Calculated properties

formula & space group & case & theory & remark & result \\
\hline
TiGeO₄ & Cmmm & vanadium dopant on a Ti site & r²SCAN with HSE06 band edges & - & unpaired electron count at charge +1 0.00; unpaired electron count at charge 0 1; unpaired electron count at charge -1 2 \\
ZnBe₂Se₃ & Cc & interstitial Be (Beᵢ) & r²SCAN with HSE06 band edges & further charges may be stable & unpaired electron count at charge +2 0.00; unpaired electron count at charge +1 1; unpaired electron count at charge -1 1; unpaired electron count at charge -2 0.00 \\
triclinic silver dimolybdate & - & Cl dopant on an O site (Cl_O), site 2i at 0.17 0.05 0.67 & r²SCAN with HSE06 band edges & - & unpaired electron count at charge +1 0.00; unpaired electron count at charge 0 1 \\
MgZnSe₂ & R3m & Fe dopant on a Mg site (Fe_Mg) & r²SCAN+rVV10 with HSE06 band edges & - & unpaired electron count at charge +1 5; unpaired electron count at charge 0 4 \\
KCuZrS₃ & Cmcm & Zr-on-Cu antisite (Zr_Cu) & r²SCAN with HSE06 band edges & - & unpaired electron count at charge +3 0.00; unpaired electron count at charge +2 1; unpaired electron count at charge +1 0.00 \\
Ca6SnO8 & Fm-3m & Sb on Sn's site & r²SCAN with HSE06 band edges & - & unpaired electron count at charge +1 0.00; unpaired electron count at charge 0 1; unpaired electron count at charge -1 0.00 \\
BaLaAgSe₂S & Cmcm & missing Se atom (v_Se) & r²SCAN+rVV10 with HSE06 band edges & further charges may be stable & unpaired electron count at charge +2 0.00; unpaired electron count at charge +1 1; unpaired electron count at charge 0 0.00 \\
magnesium orthovanadate & R3̄m & missing Mg atom (Va_Mg) & r²SCAN with HSE06 band edges & further charges may be stable & unpaired electron count at charge +2 0.00; unpaired electron count at charge 0 0.00; unpaired electron count at charge -1 1; unpaired electron count at charge -2 0.00 \\
Sc₂GeSe₄ & Fd3̄m & Zr dopant on a Sc site (Zr_Sc) & r²SCAN+rVV10 with HSE06 band edges & further charges may be stable & unpaired electron count at charge +1 0.00; unpaired electron count at charge -1 2 \\
lithium triniobate & Cmcm & Ni dopant on a Li site (Ni_Li) & r²SCAN with HSE06 band edges & further charges may be stable & unpaired electron count at charge +3 2; unpaired electron count at charge +1 2; unpaired electron count at charge 0 1 \\
LiSi₂N₃ & Cmc2₁ & Li-on-Si antisite (Li_Si) & r²SCAN with HSE06 band edges & - & unpaired electron count at charge -2 1; unpaired electron count at charge -3 0.00 \\
Cu₂ScInO₄ & P3̄m1 & Cu-on-Sc antisite (Cu_Sc) & r²SCAN with HSE06 band edges & - & unpaired electron count at charge 0 2; unpaired electron count at charge -1 1 \\